Ta5CN4 in P-6m2, B substituting for N (site 2 of 2), 1 in 16
functional: r²SCAN
density of states within about 0.4 eV of the Fermi level: 0.389 states/eV per atom